DFT results

Zn₃Au (space group No. 139) by PET-OMat-S (machine-learned potential) => cell volume (8 atoms) 123.7 Å³
GaIn₃P₄ (space group No. 156) by GFN1-xTB (tight binding) => cell volume 202.7 Å³, number of formula units Z 1
tau-boride Co₂₁Hf₂B₆ by r2SCAN => cell volume 1166 Å³, number of formula units Z 4
Ag2Br3 (space group R-3c) by r2SCAN => cell volume (hexagonal axes) 794.7 Å³, number of formula units Z 6, volume per atom 26.49 Å³
aluminum arsenite (space group No. 148) by r²SCAN+rVV10 => cell volume (hexagonal axes) 369.3 Å³, number of atoms in the cell 30
Fe5MnCoNi5 (space group Cm) by PET-OMat-S (machine-learned potential) => cell volume (24 atoms) 270.0 Å³
La₄PTe₂Se (space group No. 10) by r2SCAN => cell volume 249.1 Å³, number of atoms in the cell 8
Zn₃MgS₄ (space group No. 215) by r2SCAN => cell volume 162.6 Å³, number of formula units Z 1
Pb₂Na₂S₃ (space group No. 12) by r2SCAN => cell volume (14 atoms) 402.2 Å³
Hg₂Zn₄Se₄TeS (space group No. 8) by r2SCAN => cell volume (Z = 2) 604.8 Å³
Pd₄SnTe₅Se₅ (space group No. 156) by r²SCAN+rVV10 => cell volume (15 atoms) 348.6 Å³
MgCa₂P₂ (space group No. 36) by r2SCAN => cell volume 471.4 Å³, number of atoms in the cell 20
Sr2InBi5 (space group Cmmm) by HSE06 => cell volume 501.2 Å³, number of formula units Z 2
Zr2CoNiPd2Ge3 (space group Amm2) by HSE06 => cell volume 276.8 Å³, number of formula units Z 2
ZrMgN₂ (space group No. 166) by LDA => cell volume (hexagonal axes) 131.8 Å³, number of formula units Z 3
TlGa15Ge8S8 (space group C2) by r²SCANh => cell volume 1432 Å³, number of formula units Z 2, volume per atom 22.37 Å³
GaNi₂BaSi (space group No. 107) by PBE => cell volume 203.1 Å³, number of formula units Z 2
Sn₇Mg₁₂Sr₂ (space group No. 147) by r2SCAN => cell volume (21 atoms) 541.4 Å³
YLiS₂ (space group No. 166) by PBEsol => cell volume (hexagonal axes) 235.3 Å³, number of atoms in the cell 12
V₂GeN (space group No. 194) by PET-OMat-S (machine-learned potential) => cell volume (Z = 2) 94.36 Å³
In₃Y₂La (space group No. 123) by vdW-DF3-opt1 => cell volume (Z = 1) 161.3 Å³, volume per atom 26.88 Å³
Ni₂RbF₅ (space group No. 74) by PBE+U => cell volume 492.5 Å³, number of atoms in the cell 32
Co7Sn8 (space group P2/m) by r2SCAN => cell volume (Z = 1) 257.2 Å³
Hf₇Mg₈PbF₄₈ (space group No. 225) by r2SCAN => cell volume 4027 Å³, number of atoms in the cell 256